Calculated properties

barium selenide (Ba<sub>2</sub>Se<sub>3</sub>) (No. 36), T = 300 K / r2SCAN+rVV10 / median free path (heat carriers) 4.5 nm / median speed (heat carriers) 1.5 km/s / median lifetime (heat carriers) 2.8 ps
manganese(II) phosphate (No. 14), T = 300 K / r2SCAN+U / median free path (heat carriers) 5.8 nm / median speed (heat carriers) 2.6 km/s / median lifetime (heat carriers) 2.0 ps
zinc cobalt oxide (ZnCo<sub>4</sub>O<sub>8</sub>) (No. 12), T = 600 K / r2SCAN+U / median free path (heat carriers) 3.9 nm / median speed (heat carriers) 4.0 km/s / median lifetime (heat carriers) 1.1 ps
sodium strontium ruthenium oxide (NaSr<sub>3</sub>RuO<sub>6</sub>) (No. 167), T = 300 K / r2SCAN meta-GGA / median free path (heat carriers) 34 nm / median speed (heat carriers) 3.1 km/s / median lifetime (heat carriers) 8.7 ps
Tb<sub>3</sub>CuSiS<sub>7</sub> (No. 173), T = 300 K / r2SCAN meta-GGA / median free path (heat carriers) 50 nm / median speed (heat carriers) 2.4 km/s / median lifetime (heat carriers) 17 ps
FeAsSe (No. 14), T = 600 K / r2SCAN meta-GGA / median free path (heat carriers) 31 nm / median speed (heat carriers) 3.3 km/s / median lifetime (heat carriers) 9.1 ps
cesium copper niobium selenide (Cs<sub>2</sub>CuNbSe<sub>4</sub>) (No. 70), T = 300 K / r2SCAN+rVV10 / median free path (heat carriers) 10 nm / median speed (heat carriers) 1.5 km/s / median lifetime (heat carriers) 6.7 ps
bismuth copper sulfide (Bi<sub>5</sub>CuS<sub>8</sub>) (No. 5), T = 300 K / r2SCAN meta-GGA / median free path (heat carriers) 23 nm / median speed (heat carriers) 1.6 km/s / median lifetime (heat carriers) 15 ps
MgAs<sub>2</sub>O<sub>6</sub> (No. 162), T = 300 K / r2SCAN meta-GGA / median free path (heat carriers) 45 nm / median speed (heat carriers) 4.3 km/s / median lifetime (heat carriers) 10 ps
strontium zinc vanadium fluoride (SrZnVF<sub>6</sub>) (No. 149), T = 300 K / r2SCAN+U / median free path (heat carriers) 18 nm / median speed (heat carriers) 2.4 km/s / median lifetime (heat carriers) 6.8 ps
Mg<sub>2</sub>In<sub>2</sub>SeS<sub>4</sub> (No. 164), T = 300 K / r2SCAN+rVV10 / median free path (heat carriers) 42 nm / median speed (heat carriers) 2.2 km/s / median lifetime (heat carriers) 20 ps
Sm<sub>2</sub>SCl<sub>4</sub> (No. 15), T = 300 K / r2SCAN meta-GGA / median free path (heat carriers) 17 nm / median speed (heat carriers) 2.2 km/s / median lifetime (heat carriers) 6.5 ps
Sr2CaAs2 (Ibam), at 600 K / r2SCAN+rVV10 / median free path (heat carriers) 2.2 nm / median speed (heat carriers) 1.9 km/s / median lifetime (heat carriers) 1.3 ps
CuGaBrCl3 (P1), at 300 K / r2SCAN+rVV10 / median free path (heat carriers) 15 nm / median speed (heat carriers) 1.7 km/s / median lifetime (heat carriers) 8.3 ps
chromium antimony triselenide (No. 62), T = 600 K / r2SCAN+rVV10 / median free path (heat carriers) 7.1 nm / median speed (heat carriers) 1.7 km/s / median lifetime (heat carriers) 5.0 ps
beta-HfB<sub>2</sub>O<sub>5</sub>, T = 300 K / r2SCAN meta-GGA / median free path (heat carriers) 130 nm / median speed (heat carriers) 4.1 km/s / median lifetime (heat carriers) 29 ps